With r2SCAN, we obtain for Ir₂RuSc₃Ge₃ (Amm2) a λ at the reflectance dip of 560 nm and a reflectance at the dip of 40 %.
Calculations on Mo2O2IBr3 (P1) with r2SCAN+rVV10 yield an E_form of -1.3 eV/atom.